I4/mmm Rb2HgO2(001) on F-43m CdS(100) by r2SCAN+rVV10 → W_sep 0.65 J m⁻², d_min (film–substrate) 2.24 angstrom, interfacial dipole energy -2.70 eV
Cmcm AgCuS(110) on R-3m NaYS2(10-14), fit 3 by r2SCAN+rVV10 → W_sep 0.898 J m⁻², d_min (film–substrate) 2.27 angstrom, interfacial dipole energy 0.969 eV
cubic YNiBi(100) covered by cubic ScAl3(100) by r2SCAN+rVV10 (remark: this method failed a lab check: work of separation) → W_sep 2.39 J m⁻²
orthorhombic AlInN2(100) [wurtzite (11-20)] covered by orthorhombic MoP2(010) by r2SCAN+rVV10 (remark: this method failed a lab check: work of separation) → W_sep 1.87 J m⁻²
hexagonal MoSe2(0001) covered by orthorhombic BaSi2O5(100) by r2SCAN+rVV10 → W_sep 0.27 J m⁻², d_min (film–substrate) 3.45 angstrom, interfacial dipole energy -0.24 eV
orthorhombic TiSi(001) covered by orthorhombic Hf3AlN(001) by r2SCAN+rVV10 → W_sep 2.93 J m⁻², d_min (film–substrate) 2.47 angstrom, work function of the film minus that of the substrate 0.0394 eV
β-Mn-type Mo3Al2C(110) covered by cubic YB6(110) by r2SCAN+rVV10 → W_sep 3.58 J m⁻², d_min (film–substrate) 2.11 angstrom, work function of the film minus that of the substrate 1.17 eV
Pm-3m LiTl(111) on P63/mcm Ti5Si3(0001) by r2SCAN+rVV10 → W_sep 2.03 J m⁻², d_min (film–substrate) 2.67 angstrom, work function of the film minus that of the substrate 0.613 eV
film of Cd(0001) on NiGe(111) (MnP type) by r2SCAN+rVV10 → W_sep 1.15 J m⁻², work of adhesion W_ad (at most 2γ_metal) 0.92 J m⁻², Young contact angle θ_Y 0 deg, interface distance d_int 2.13 angstrom
I-42d CuAlTe2(110) on F-43m CdS(110) by r2SCAN+rVV10 → W_sep 1.14 J m⁻², d_min (film–substrate) 2.25 angstrom, interfacial dipole energy 0.0588 eV
CsCl-type PrCd(110) covered by cubic PtSn2(110) by r2SCAN+rVV10 → W_sep 2.03 J m⁻², d_min (film–substrate) 2.92 angstrom, work function of the film minus that of the substrate 1.26 eV
Pbcm CaNb2O4(010) on Pnma SrCaSi(101) by r2SCAN+rVV10 → W_sep 1.40 J m⁻², d_min (film–substrate) 2.37 angstrom, interfacial dipole energy -0.61 eV
rhombohedral NaBiO3(0001) covered by SnSe(100) (Pnma) by r2SCAN+rVV10 → W_sep 0.38 J m⁻², d_min (film–substrate) 2.90 angstrom, interfacial dipole energy 0.70 eV
tetragonal Hf3Te2(001) covered by tetragonal Sn(101) by r2SCAN+rVV10 → W_sep 0.438 J m⁻², d_min (film–substrate) 3.32 angstrom, work function of the film minus that of the substrate 0.0185 eV
hexagonal V2AlC(0001) covered by tetragonal Fe2B(101) by r2SCAN+rVV10 → W_sep 5.14 J m⁻², d_min (film–substrate) 2.23 angstrom, work function of the film minus that of the substrate -0.693 eV
rhombohedral GeTe(11-20) covered by fcc Ni(110) by r2SCAN+rVV10 (remark: this method failed a lab check: work of separation) → W_sep 2.86 J m⁻²
TiO2(110) (P4_2/mnm) covered by orthorhombic Pb2OClF(001) by r2SCAN+rVV10 → W_sep 0.728 J m⁻², d_min (film–substrate) 2.01 angstrom, interfacial dipole energy -0.869 eV
R-3m Bi(0001) on P63/mmc La(0001) by r2SCAN+rVV10 → W_sep 2.55 J m⁻², d_min (film–substrate) 3.18 angstrom, work function of the film minus that of the substrate 0.762 eV
W(110) on ZrSiO4(100) (zircon structure) by r2SCAN+rVV10 (remark: this method failed a lab check: a work of adhesion's change between two substrates) → W_sep 1.22 J m⁻², work of adhesion W_ad (at most 2γ_metal) 1.22 J m⁻², Young contact angle θ_Y 133 deg
tetragonal Ca2ZnN2(001) covered by rhombohedral KNdS2(0001) by r2SCAN+rVV10 → W_sep 0.29 J m⁻², d_min (film–substrate) 2.74 angstrom, interfacial dipole energy -0.74 eV
tetragonal ZnP2(001) covered by hexagonal ZnO(10-10) by r2SCAN+rVV10 → W_sep 1.32 J m⁻², d_min (film–substrate) 1.99 angstrom, interfacial dipole energy -0.162 eV
P-3m1 BaMg2As2(0001) on I4/mmm Pr2O2Te(101), fit 2 by r2SCAN+rVV10 → W_sep 1.18 J m⁻², d_min (film–substrate) 1.94 angstrom, interfacial dipole energy 1.67 eV
rhombohedral MgTiO3(0001) covered by hexagonal AlB2(0001) by r2SCAN+rVV10 (remark: this method failed a lab check: work of separation) → W_sep 0.58 J m⁻²
AlB2-type YSi2(10-11) covered by hexagonal LaZn5(10-10) by r2SCAN+rVV10 → W_sep 1.99 J m⁻², d_min (film–substrate) 2.59 angstrom, work function of the film minus that of the substrate -0.96 eV